First-principles data

With r2SCAN with spin–orbit coupling, we obtain for trigonal Ba2CuZnO2Se2 (P3m1) a Cu orbital moment for magnetization along the c axis of 0.019 μ_B and a Cu orbital magnetic moment (spin quantization axis along a) of 0.050 μ_B.
Calculations on monoclinic HfTa3Pd2Si4 (Cm) with MACE-MPA-0 (machine-learned potential) yield a polycrystalline shear modulus in the Voigt-Reuss-Hill approximation of 112.4 GPa, a Young's modulus E in the Hill approximation of 291.6 GPa, an ω_max(Γ) of the simulation cell of 474.7 cm-1, a ΔE_mix vs. Immm Hf2PdSi2 and Immm Ta2PdSi2 of 7.683 meV/atom, a Hill-averaged Poisson ratio of 0.297 and a longitudinal wave speed c_L in a polycrystal of 5.848 km/s.
With r2SCAN+rVV10 and r2SCAN, we obtain for rhombohedral Cs4SrSn3Se9 (R3) a wavenumber ν̃ of the most intense IR line of 255 cm-1, an IR intensity of the most intense mode of 400 km/mol, a total infrared absorption intensity of 2156 km/mol and a highest infrared-active longitudinal optical mode frequency of 265 cm-1.
With r2SCAN+rVV10 with HSE06 band edges, we obtain for the tetragonal Bi2O2Se(103)/rhombohedral GeSb2Te4(0001) heterojunction a valence band lineup (film measured from the substrate) of -0.766 eV.
Calculations on tetragonal MoSi2(001)/cubic InSb(110) with r2SCAN+rVV10 yield a shortest distance across the interface of 2.62 angstrom and an interface dipole of 0.29 eV.
With r2SCAN+rVV10, we obtain for monoclinic Li3Se4 (C2) a density of 3.75 g/cc, an E_hull (compound itself excluded from the hull) of 57 meV/atom and an E_coh per atom of 3.10 eV per atom.
With r2SCAN with spin–orbit coupling, we obtain for ZrSiTe (P4/nmm) (remark: The undoped crystal's own electrons and holes change the coefficient by 10 μV/K or more up to 10²¹ per cm³ at 300 K, up to 10²¹ at 600 K and up to 10²¹ at 900 K, and the second set's often at heavier doping and lower temperature too. Those values, of which some even have their sign reversed, hang on the overlap, and on giving electrons and holes the same relaxation time. r2SCAN can close a real gap. HSE06 gives these bands no gap) an electrical conductivity per relaxation time σ/τ of the undoped material at 300 K of 230 ×10¹⁸ per Ω m s, an electrical conductivity per relaxation time σ/τ of the undoped material at 600 K of 220 ×10¹⁸ per Ω m s and an electrical conductivity per relaxation time σ/τ of the undoped material at 900 K of 220 ×10¹⁸ per Ω m s.
Calculations on rhombohedral Sn3AsO4F3 (R3) with r2SCAN (remark: without LO-TO splitting) yield a highest Γ-point phonon frequency of 847 cm-1.
With r2SCAN, we obtain for monoclinic LaMg3In2 (C2/m) a real permittivity ε′ at 633 nm of -8.1 and an imaginary part of the dielectric function at 633 nm of 29.
Calculations on orthorhombic ScZrNO2 (I212121) (P = 8 GPa) with vdW-DF-cx yield a calculated bandgap energy of 2.07 eV.
With r2SCAN+rVV10, we obtain for the (110) surface of Y4Sb3 (I-43d) (ending in half a plane of Y over Sb) a surface energy σ of 1.21 J m-2.
Calculations on BaCaPCl (R3m) with r2SCAN+rVV10 yield an electron DOS mass m_de of 1.2 m_e, an effective density of states in the conduction band at 300 K of 3.3e+19 cm^-3, an energy separation between the two lowest conduction bands of 2.16 eV, a hole effective mass m_p* of 3.6 m_e, a m*_DOS,h of 6.3 m_e and an effective valence band density of states (300 K) of 3.9e+20 cm^-3.
Calculations on tetragonal MgZrPd2Bi2 (I-42d) (evaluated at temperature T = 300 K) with r2SCAN yield a 3rd-order/2nd-order force ratio in percent for thermal displacements with classical statistics of 17, a percent of heat-carrying phonon scattering due to four-phonon processes of 6 and a wave-like tunneling share of κ_L in percent of 2.
With r2SCAN+U, we obtain for Na2CeUCl8 (P2/m) a principal component of the electric field gradient at the sodium site of 0.43 ×10²¹ V/m², an electric field gradient asymmetry η at the sodium nucleus of 0.82, a magnitude of C_Q(Na) of 1.07 MHz and a max. NQR freq. (Na) of 0.592 MHz.
With r2SCAN, we obtain for NaAcH2F6 (C2/c) a calculated minimum vertical gap between the valence and conduction bands of 7.59 eV and a bandgap calculated with spin–orbit coupling (SOC) of 7.53 eV.
Calculations on cubic CaLaMg4 (F-43m) with r2SCAN yield a shear elastic modulus of 22.4 GPa, a Young's modulus of 55.3 GPa, a Poisson ratio (ν) of 0.23, a density of 2.70 g/cc, a bulk modulus under hydrostatic loading of 34.5 GPa and a universal anisotropy factor A_U of 0.38.
Calculations on monoclinic RbLiGeBr4 (P21/m) with r2SCAN+rVV10 yield a convex hull distance ΔE_hull of 50 meV/atom, an E_coh per atom of 3.07 eV per atom and a density of 3.76 g/cc.
Calculations on triclinic Eu(H2PO4)2·H2O (P-1) with r2SCAN+rVV10 yield a convex hull distance ΔE_hull of 15 meV/atom, an E_coh per atom of 4.65 eV per atom and a density of 3.07 g/cc.
With HSE06 with spin–orbit coupling, we obtain for GaSb/InSb0.4375As0.5625 on GaSb(001) (remark: a layer has next to no gap) a conduction band lineup (second layer measured from the first layer) of -0.681 eV, a valence band lineup (first layer measured from the second layer) of 0.131 eV, a calculated energy gap of the first layer of 0.589 eV and a calculated energy gap of the second layer of 0.039 eV.
Calculations on the (111) Heusler Co2TiSi surface (terminated by a half-occupied layer of Ti over Co) with r2SCAN yield an E_vac − E_F of 3.09 eV.
Calculations on monoclinic LuFe2O4 (Pm) with r2SCAN+U shifted to the HSE06 gap yield a calculated absorption onset energy minus bandgap of 0.03 eV, a direct-transition absorption onset at α = 10 × 10⁴ cm⁻¹ of 1.63 eV and an ideal solar conversion efficiency of a 0.5 micron thick PV cell without phonon-assisted absorption of 29.6 %.
With LDA, we obtain for cubic TaRuBi (F-43m) a volume per atom of 19.8 Å³ per atom.
Calculations on tetragonal Hf4AlSn (I422) with r2SCAN yield a number of electrons in occupied 5d states per Hf atom of 3.0, a centre of gravity of the occupied Hf 5d states with respect to the Fermi energy of -1.29 eV, a number of electrons in occupied 3p states per Al atom of 2.5, a centre of gravity of the occupied Al 3p states with respect to the Fermi energy of -2.45 eV, a number of electrons in occupied 5s states per Sn atom of 1.2 and a centre of gravity of the occupied Sn 5s states with respect to the Fermi energy of -8.28 eV.
With r2SCAN, we obtain for tetragonal BaRhPtIn2 (P4/nmm) a L* value of 82, a colour parameter a* of 3, a CIE b* of 11 and a C*_ab of 11.
With HSE06, we obtain for interstitial Ru in amorphous HfSiO4 (remark: this method missed its lab check; a learned potential made the glass) a standard deviation of the site distribution of vertical levels for the +3 to +2 transition, referenced to the valence band top of 0.40 eV, a standard deviation of the site distribution of vertical levels for the +2 to +1 transition, referenced to the valence band top of 0.32 eV, a standard deviation of the site distribution of vertical levels for the +1 to +2 transition, referenced to the valence band top of 0.40 eV, a standard deviation of the site distribution of vertical levels for the +1 to 0 transition, referenced to the valence band top of 0.50 eV and a standard deviation of the site distribution of vertical levels for the 0 to +1 transition, referenced to the valence band top of 0.43 eV.
With r2SCAN, we obtain for orthorhombic Mg2ScO2(BO3) (Pbam) a ΔE_f of -3.16 eV per atom.
With r2SCAN+rVV10, we obtain for trigonal Sr3P2 (P-3m1) a hole effective mass in the ab plane of 1.8 m_e and a c-axis hole mass m_h,c of 0.24 m_e.
Calculations on the Fe_i[0] defect in trigonal BaFeS2O8 (P-3) (36-atom host supercell) with PBEsol (remark: doubtful) yield a calculated width of the largest electronic gap close to E_F of 0.436 eV.
With r2SCAN+U, we obtain for Cr5(PO4)4 (P-1) a K_0 of 90 GPa.
With r2SCAN, we obtain for orthorhombic TcTe2O6 (Pmmn) a magnetic moment of 0.00 μ_B/atom.
With HSE06, we obtain for tetragonal Si3C2 (I-4m2) a density of electronic states g(E) within roughly 0.2 eV on either side of the Fermi level of 0.260 states/eV per atom.
With r2SCAN+rVV10, we obtain for W(110) on LiTaO3(10−10) (lithium niobate structure) an interface distance d_int of 1.27 angstrom.